Ru₃Zn (No. 164) by r2SCAN => total magnetic moment 0.00 μB per formula unit
In₄C (No. 2) by r2SCAN => total magnetic moment 0.00 μB per formula unit
TlTe₂ (No. 166) by r2SCAN => total magnetic moment 0.00 μB per formula unit
CaTi2O4-type MgCr₂O₄ by LDA (remark: in its own antiferromagnetic order) => total magnetic moment 0.00 μB per formula unit
ScSbNi2O6 (R3) by EV93 (remark: not the ground state) => total magnetic moment 4.0 μB per formula unit
Re₂Fe₇ (No. 164) by r2SCAN => total magnetic moment 18.01 μB per formula unit
Sr2CuAlO4 (Fmm2) by r2SCAN+rVV10 => total magnetic moment 0.00 μB per formula unit
UFeAs₂ (No. 129) by PBEsol => total magnetic moment 0.37 μB per formula unit
GePBr (Pnma) by r2SCAN => total magnetic moment 0.00 μB per formula unit
TaVH₃ (No. 67) by r2SCAN => total magnetic moment 0.00 μB per formula unit
CrNiP (No. 62) by r2SCAN => total magnetic moment 3.01 μB per formula unit
TaFeRuIn (No. 216) by r2SCAN => total magnetic moment 0.00 μB per formula unit
FeIr2NbO8 (Imm2) by PBEsol (remark: another spin order may be lower) => total magnetic moment 0.69 μB per formula unit
Mg3O(BO3)Br (R3m) by PBE => total magnetic moment 0.00 μB per formula unit
Tl4ZnCl6 (R-3c) by r2SCAN+rVV10 => total magnetic moment 0.00 μB per formula unit
CoRhF₆ (No. 148) by r2SCAN => total magnetic moment 4.0 μB per formula unit
Th2O2SeS (P4mm) by r2SCAN => total magnetic moment 0.00 μB per formula unit
Li₅ReO₆ (No. 12) by PBE => total magnetic moment 0.00 μB per formula unit
KNa₂TaS₄ (No. 114) by r2SCAN+rVV10 => total magnetic moment 0.00 μB per formula unit
Cs₄NiOF₄ (No. 129) by r2SCAN+U => total magnetic moment 0.00 μB per formula unit
PtAu₂Br₆ (No. 12) by r2SCAN+rVV10 => total magnetic moment 0.00 μB per formula unit
TmIr4Ga2B (P2/m) by r2SCAN (remark: 4f moments left out) => total magnetic moment 0.00 μB per formula unit
InF3 (R-3c) by r2SCAN+rVV10 => total magnetic moment 0.00 μB per formula unit
TiCrC₂ (No. 194) by PBEsol => total magnetic moment 0.00 μB per formula unit
LiZr2N3 (P-3m1) by HSE06 => total magnetic moment 0.00 μB per formula unit
ScVSi (No. 129) by HSE06 => total magnetic moment 0.59 μB per formula unit
CaNiIn₄ (No. 51) by r2SCAN => total magnetic moment 0.00 μB per formula unit
CuCrF₈ (No. 87) by r2SCAN+D4 (remark: the magnetic order is undecided) => total magnetic moment 1.0 μB per formula unit
magnetoplumbite-type SrFe₁₂O₁₉ by r2SCAN+D3 (remark: D3 may have made this false) => total magnetic moment 20.00 μB per formula unit
Sr₄TeS₃ (No. 166) by r2SCAN+rVV10 => total magnetic moment 0.00 μB per formula unit
Lu₅CN₄ (No. 139) by r2SCAN => total magnetic moment 0.00 μB per formula unit
Ti₅Co (No. 63) by r2SCAN => total magnetic moment 0.00 μB per formula unit